Calculated properties

Task: estimate the r2SCAN shifted to the HSE06 gap result for Sr7Zr(BO3)6 (space group R-3).
Answer: direct optical absorption onset E_onset at 1 μm⁻¹ 6.07 eV, computed offset of the absorption onset above the band gap 0.20 eV, direct optical absorption onset E_onset at 10 μm⁻¹ 6.17 eV, α at 589 nm (direct transitions only) 0.00 per μm and maximum theoretical PV efficiency for a 0.5-micrometer-thick absorber (direct absorption only) 0.0 %

Task: estimate the r²SCAN result for SnP4O11 (space group Cmce).
Answer: energy above the convex hull 25 meV/atom, cohesive energy per atom 5.12 eV/atom, D_calc 2.80 g/cm^3 and formation enthalpy with spin-orbit coupling -2.113 eV/atom

Task: estimate the r2SCAN+rVV10 result for the (201) surface of BaSrTi2O6 (space group P4/mmm).
Answer: E_surf 1.4 J/m²

Q: What does r2SCAN + spin-orbit coupling give for electrons in Ca5Al2Sb6 (space group Pbam) (remark: The undoped crystal's own electrons and holes change the coefficient by 10 μV/K or more up to 10¹⁹ per cm³ at 600 K and up to 10²⁰ at 900 K, and the second set's often at heavier doping and lower temperature too. Those values, of which some even have their sign reversed, hang on the gap, and on giving electrons and holes the same relaxation time. r2SCAN usually makes a gap too narrow. HSE06 gives these bands a gap of 0.55 eV)?
A: The Seebeck coefficient α for a doping density of 1e+18/cm³ at 600 K is -55 μV K⁻¹, the Seebeck coefficient α for a doping density of 1e+19/cm³ at 600 K is -276 μV K⁻¹, the Seebeck coefficient α for a doping density of 1e+20/cm³ at 600 K is -165 μV K⁻¹ and the Seebeck coefficient α for a doping density of 1e+21/cm³ at 600 K is -31 μV K⁻¹.

Q: What does r²SCAN give for CaHfAu2 (space group P4/mmm)?
A: The reflectivity for light of wavelength 450 nm is 39 %, the reflectivity for light of wavelength 550 nm is 44 %, the reflectivity for light of wavelength 633 nm is 48 % and the reflectivity for light of wavelength 650 nm is 50 %.

Task: estimate the r2SCAN+rVV10 result for Sb52Te48 glass (remark: a learned potential made the glass; this method failed its lab check; its conductivities tend to be low).
Answer: κAF(600 K) 0.171 W/mK

Q: What does r2SCAN+rVV10 give for Th2AmAs3 (space group Immm)?
A: The 6d-projected local density of states at the Fermi level per eV per thorium atom is 0.41, the 5f-projected local density of states at the Fermi level per eV per thorium atom is 0.20, the 6d-projected local density of states at the Fermi level per eV per americium atom is 0.27, the 5f-projected local density of states at the Fermi level per eV per americium atom is 0.53, the 4s-projected local density of states at the Fermi level per eV per arsenic atom is 0.002 and the 4p-projected local density of states at the Fermi level per eV per arsenic atom is 0.080.

Task: estimate the r²SCAN result for PbHg2MgTe3S (space group P1).
Answer: electron effective mass m* 0.85 m_e

Q: What does r2SCAN+rVV10 give for Si–C–N–H glass (46 at.% Si, 25 at.% C, 19 at.% N and 10 at.% H, 2.580 g/cm3) (remark: a learned potential made the glass)?
A: The pressure P is -7.7 GPa.

Q: What does r²SCAN give for Mg2CrN3 (space group Cmc2_1)?
A: The average atomic basin volume of magnesium from Bader analysis is 5.2 Å³, the average atomic basin volume of chromium from Bader analysis is 7.9 Å³ and the average atomic basin volume of nitrogen from Bader analysis is 17.3 Å³.

Q: What does r2SCAN+rVV10 give for manganese selenophosphate (MnPSe3) (space group R-3)?
A: The average QTAIM charge of Mn is 1.16 e, the average QTAIM charge of P is 0.42 e and the average QTAIM charge of Se is -0.52 e.

Task: estimate the r2SCAN+rVV10 result for RbMnSb (space group P4/nmm) (at 300 K).
Answer: a-axis lattice thermal conductivity of a single 100 nm grain 3.2 W/mK, single-grain lattice thermal conductivity κl (b axis, 100 nm grain) 3.2 W/mK and phonon thermal conductivity in the c direction inside one 100 nm grain 0.93 W/mK

Task: estimate the HSE06 result for In2Ga2N3As (space group Pmm2).
Answer: lowest zone-centre optic mode frequency (negative when imaginary) 60.91 cm^-1

Task: estimate the r²SCAN result for Y2OsPtAl2 (space group Pmc2_1).
Answer: cell volume per atom 19 Å^3/atom

Q: What does MS0 give for an atomically thin sheet of Mg2Ga2S5 (2L, θ = 180°, S atop S)?
A: The ionization potential is 5.8 eV.

Task: estimate the r2SCAN+rVV10 result for BaNbO3(100) deposited on VN(100), fit 2.
Answer: work of separation 1.50 J/m², d_min (film–substrate) 2.08 Å and contact potential Vc -1.35 eV

Q: What does r²SCAN give for LaCo2GeSi (space group I4mm) (remark: metallic, and in good metals electrons carry most of the heat)?
A: The electronic thermal conductivity from the Wiedemann–Franz law at 300 K is 37 W/mK, the B/G is 1.52, the longitudinal sound velocity is 5.33 km s⁻¹, the shear sound velocity is 3.15 km s⁻¹, the vm is 3.49 km s⁻¹, the ΘD is 407 K and the κL,min is 0.99 W/mK.

Q: What does r²SCAN give for ScAl2F9 (space group P-3m1)?
A: The electron effective mass m* is 29.00 m_e.

Q: What does r²SCAN give for SrYPt2As2 (space group P6_3/mmc)?
A: The ħω_p is 3.89 eV, the rms band velocity at the Fermi level is 6.42 ×10⁵ m/s, the electrical resistivity times electron MFP is 23.0 ×10⁻¹⁶ Ω m², the lowest Drude plasma frequency is 1.46 eV, the maximum plasma frequency is 4.66 eV and the ρλ product along the best axis is 17.2 ×10⁻¹⁶ Ω m².

Q: What does r2SCAN+rVV10 give for NbTeSe (space group P3m1)?
A: The Vzz(Nb) is -6.86 ×10²¹ V/m², the Nb-site field-gradient asymmetry parameter is 0.00, the magnitude of e²qQ/h at the Nb site is 53.1 MHz, the highest zero-field quadrupole resonance frequency of the Nb nuclei is 8.85 MHz, the Vzz(Te) is -16.8 ×10²¹ V/m² and the Te-site field-gradient asymmetry parameter is 0.00.

Q: What does r²SCAN give for FeNi4SiTe2 (space group R3m)?
A: The D_calc is 7.00 g/cm^3, the ΔE vs. competing phases is 56 meV/atom, the cohesive energy per atom is 4.32 eV/atom and the total DOS at the Fermi energy is 0.48 per eV per atom.

Q: What does r²SCAN give for CaSn2O5 (space group P-1) (300 K)?
A: The a-axis lattice thermal conductivity of a single 100 nm grain is 3.2 W/mK, the single-grain lattice thermal conductivity κl (b axis, 100 nm grain) is 2.6 W/mK and the phonon thermal conductivity in the c direction inside one 100 nm grain is 2.5 W/mK.

Task: estimate the WC result for V4Ta (space group R-3m).
Answer: density of states within about 0.2 eV of the Fermi energy 1.684 states/eV per atom

Q: What does r²SCAN give for a (101)-oriented surface of pekovite (SrSi2B2O8) (a half layer of O termination above Sr, from the bulk band edges)?
A: The conduction band minimum below the vacuum level is 0.7 eV.